| Compound | Space group | Case | observed | Method | Remark | Result |
|---|---|---|---|---|---|---|
| rhombohedral Bi2Se3 | R-3m, No. 166 | two-dimensional structure, 3L | - | PBE+D3(BJ) | - | cleavage energy 0.41 J/m2 |
| C4MoTaW2 | Pmm2, No. 25 | - | - | PBEsol | - | lowest zone-center optical phonon frequency (negative if imaginary) 153.1 1/cm; electron-phonon coupling constant λ 0.347; electron MFP at 300 K 8.505 nm |
| AuCu3-type Tl3Yb | - | - | - | r²SCAN | - | cell volume per atom 27.1 Å³ per atom |
| C2N3Zn | C2/m, No. 12 | - | - | r2SCAN+rVV10 | - | ρ 2.12 g cm⁻³; signed distance to the hull of all other phases (positive above) 410 meV per atom; E_coh 4.96 eV per atom |
| WC-type MoP | - | at 16 gigapascals | - | PBEsol | - | phonon-limited basal-plane resistivity at 300 K 9.355 uOhm cm; ρph(300 K) along c 6.819 uOhm cm; electron-phonon coupling constant λ 0.254; electron MFP at 300 K 13.35 nm |
| F7FeTc | P-1, No. 2 | transition: Néel | - | r2SCAN+U fit to orders, Monte Carlo | - | Néel temperature TN from a fit to the energies of magnetic orderings 210 K |
| ordered Cd0.2Mg0.8O | I-4m2, No. 119 | (001) in-plane biaxial strain of -0.8% | - | LDA | doubtful | harmonic mean of the directional hole effective masses 1.370 m_0 |
| MgO3Ti2 | R-3m, No. 166 | - | - | r²SCAN | - | calculated band gap 0.64 eV |
| AlB2-type B2Y | - | uniaxial strain ∥ [11-20]: -1% | - | PW91 | - | N(E) within ~0.2 eV of EF 0.325 states/eV per atom; mean Fermi velocity ⟨vF⟩ 6.005 10⁵ m/s |
| RuB | Cmcm | - | - | r²SCAN | - | calculated band gap 0.00 eV |
| NbS2Se2W | Cm, No. 8 | two-dimensional structure, 4L | - | r2SCAN+D3(BJ) | - | cleavage energy 0.57 J/m2 |
| OsReU | Cmcm, No. 63 | - | - | r²SCAN | - | largest site-resolved magnetic moment 1.83 Bohr magnetons; saturation magnetization 0.40 T; magnitude of the spin polarisation of the Fermi-level density of states 39 %; lowest energy among non-FM spin configurations, referenced to FM 18.1 meV per magnetic atom |
| Br2HLa | P6_3/mmc, No. 194 | - | - | r2SCAN+rVV10 | - | ΔEf -1.83 eV per atom |
| BCo4Fe3 | Cmcm, No. 63 | - | - | PBE | - | ρ 8.20 g cm⁻³; signed distance to the hull of all other phases (positive above) 53 meV per atom; E_coh 5.23 eV per atom; electronic density of states at the Fermi level N(EF) 0.78 per eV per atom |
| rock-salt SeSr | Fm-3m, No. 225 | (001) in-plane biaxial strain of -1.5% | - | PBEsol | - | lowest zone-center optical phonon frequency (negative if imaginary) 129.3 1/cm; κl,avg (300 K) 17.10 W/m·K; κL perpendicular to c at 300 K 18.67 W/m·K; phonon thermal conductivity along the c-axis at 300 K 13.95 W/m·K; Tr(κL)/3 at 300 K with zero isotopic mass variance 18.22 W/m·K |
| 2H-S2Sn | P-3m1, No. 164 | - | bulk modulus = 29 GPa (berndtite, single crystal, linear P-V fit to 5 GPa, static compression) | PBE+D3(BJ) | - | bulk modulus 37 GPa |